Within r2SCAN+U+rVV10, the (10-10) Cs₃W₂Cl₉ surface (space group P6₃/mmc) (top layer half a plane of CsCl, then 2 Cl, CsW, Cl, 2 Cl, Cl, CsW, 2 Cl, CsCl and 2 Cl) is found to have a moment within spheres of topmost atoms (W) of 1.78 μB.
Within r2SCAN meta-GGA, the (001) ThCr₂Ge₂ surface (space group I4/mmm) (top layer half a plane of Th, then Ge) is found to have a moment within spheres of topmost atoms (Cr) of 3.18 μB.
the (010) α-MnMoO4-type CrVO₄ surface (space group C2/m) (top layer 2 O (out of 6 O), then Cr, half a plane of V, 4 O (out of 6 O) and Cr₂V₂O₄) was studied in r2SCAN+U, where its moment within spheres of topmost atoms (Cr) equals 2.21 μB.
Within r2SCAN meta-GGA, the (001) B27 FeB surface (top layer FeB, then FeB) is found to have a moment within spheres of topmost atoms (Fe) of 2.31 μB.
Within r2SCAN meta-GGA, the (110) surface of CoPt8 (space group I4/mmm) (ending in 3 Pt over CoPt2) is found to have a moment within spheres of topmost atoms (Co) of 2.35 μB.
Within r2SCAN meta-GGA, the (001) surface of Sr2Cu3O4Br2 (space group I4/mmm) (ending in half a plane of Br over Sr) is found to have a moment within spheres of topmost atoms (Cu) of 0.57 μB.
Within r2SCAN+U, the (100) surface of Y2MnO4(AsO4) (space group I-4m2) (ending in 2 O over Y2MnO4As) is found to have a moment within spheres of topmost atoms (Mn) of 1.52 μB.
the (01-12) Rb₃Cr(OH)₆ surface (space group R-3c) (top layer half a plane of Rb, then H) was studied in r2SCAN+U, where its moment within spheres of topmost atoms (Cr) equals 2.48 μB.
Within r2SCAN meta-GGA, the (211) surface of Ba2CaReO6 (space group P-1) (ending in O over O and Ba2CaReO2) is found to have a moment within spheres of topmost atoms (Re) of 0.24 μB.
Within r2SCAN+U+rVV10, the (001) K₂CoCl₄ surface (space group P2₁/c) (top layer K, then Cl) is found to have a moment within spheres of topmost atoms (Co) of 2.58 μB.